Computed values

With r2SCAN+U, we obtain for monoclinic SnTiTl₄O₆ (space group P2₁/m, No. 11) a magnetic moment per formula unit of 0.00 μB.
With SCAN, we obtain for half-Heusler SnIrMn (remark: in its own antiferromagnetic order) a magnetic moment per formula unit of 0.00 μB.
Calculations on Cu6Sb (space group P4/mmm) with DFT (PBEsol) yield a magnetic moment per formula unit of 0.00 μB.
Calculations on rhombohedral CH₃NH₃SnI₃ (space group R3m, No. 160) with r2SCAN meta-GGA yield a magnetic moment per formula unit of 0.00 μB.
With r2SCAN meta-GGA, we obtain for orthorhombic La₂SrO₄ (space group Pnma, No. 62) a magnetic moment per formula unit of 0.00 μB.
Calculations on D022 Pt₃V with AM05+SOC yield a magnetic moment per formula unit of 0.46 μB.
With r2SCAN meta-GGA, we obtain for cubic MgO (magnesium oxide) (space group F4̄3m, No. 216) a magnetic moment per formula unit of 0.00 μB.
Calculations on Ra4ThMo2O12 (space group R-3m) with r2SCAN meta-GGA yield a magnetic moment per formula unit of 0.00 μB.
With DFT-LDA, we obtain for hexagonal VMo₂WSe₈ (space group P6̄m2, No. 187) a magnetic moment per formula unit of 0.47 μB.
With HSE06 hybrid DFT, we obtain for tetragonal Sn₂Cu₂Ce (space group I4/mmm, No. 139) (remark: another spin order may be lower) a magnetic moment per formula unit of 1.01 μB.
Calculations on Ag2SiS3 (space group P21/c) with HSE06 hybrid DFT yield a magnetic moment per formula unit of 0.00 μB.
Calculations on zinc-blende ZnPo with HSE06 hybrid DFT yield a magnetic moment per formula unit of 0.00 μB.
Calculations on cubic In₇Pd₁₆La₆ (space group Fm3̄m, No. 225) with r2SCAN meta-GGA (remark: the magnetic order is undecided) yield a magnetic moment per formula unit of 1.04 μB.
Calculations on rhombohedral Ti₃CrCu₃HoO₁₂ (space group R3̄, No. 148) with r2SCAN+U (remark: 4f moments left out) yield a magnetic moment per formula unit of 0.00 μB.
Calculations on monoclinic CuPrSe₂ (space group P2₁/c, No. 14) with r2SCAN meta-GGA (remark: 4f moments left out) yield a magnetic moment per formula unit of 0.00 μB.
With r2SCAN+U, we obtain for monoclinic LiCoSe₂O₈ (space group C2/m, No. 12) a magnetic moment per formula unit of 0.00 μB.
With r2SCAN meta-GGA, we obtain for trigonal CuIr₂ (space group P3̄m1, No. 164) a magnetic moment per formula unit of 0.00 μB.
Calculations on tetragonal Mg₈PbAg₁₆Ge₇Se₃₂ (space group P4̄, No. 81) with HSEsol yield a magnetic moment per formula unit of 0.00 μB.
With PBE+U, we obtain for monoclinic FeCrY₂O₆ (space group P2₁/c, No. 14) a magnetic moment per formula unit of 2.0 μB.
Calculations on orthorhombic Al₂Ga₂SrBa₂ (space group Immm, No. 71) with r2SCAN meta-GGA yield a magnetic moment per formula unit of 0.00 μB.
Calculations on orthorhombic MoLuO₃ (space group Pnma, No. 62) with r2SCAN meta-GGA yield a magnetic moment per formula unit of 0.00 μB.
Calculations on orthorhombic MoFeAs₂ (space group Pmn2₁, No. 31) with DFT (PBE) (remark: another spin order may be lower) yield a magnetic moment per formula unit of 2.03 μB.
With r2SCAN meta-GGA, we obtain for triclinic VSc₂CoN₄ (space group P1, No. 1) a magnetic moment per formula unit of 0.23 μB.
Calculations on cubic antiperovskite SnSr₃O with DFT (PBE) yield a magnetic moment per formula unit of 0.00 μB.
Calculations on rhombohedral VTe₂ (vanadium ditelluride) (space group R3m, No. 160) with HSE06+D3(BJ) (remark: other calculations of this phase find no net moment) yield a magnetic moment per formula unit of 1.00 μB.
Calculations on rhombohedral AlMo₄Se₈ (space group R3m, No. 160) with DFT (PBE) (remark: another spin order may be lower) yield a magnetic moment per formula unit of 0.98 μB.
Calculations on tetragonal NbTiO₄ (space group I4̄m2, No. 119) with DFT (PBEsol) yield a magnetic moment per formula unit of 0.59 μB.
With r2SCAN meta-GGA, we obtain for monoclinic VTiHf₂O₈ (space group Pm, No. 6) (remark: another spin order may be lower) a magnetic moment per formula unit of 1.00 μB.
Calculations on rhombohedral V₂ZrHf₂Se₁₀ (space group R3m, No. 160) with DFT (PBEsol) (remark: another spin order may be lower) yield a magnetic moment per formula unit of 3.76 μB.
Calculations on orthorhombic AgCs₂F₅ (space group F222, No. 22) with r2SCAN meta-GGA yield a magnetic moment per formula unit of 0.00 μB.
With r2SCAN meta-GGA, we obtain for orthorhombic ZnMg₂O₃ (space group Immm, No. 71) a magnetic moment per formula unit of 0.00 μB.
Calculations on trigonal WIrAu₂Se₆ (space group P3, No. 143) with r2SCAN+rVV10 yield a magnetic moment per formula unit of 0.00 μB.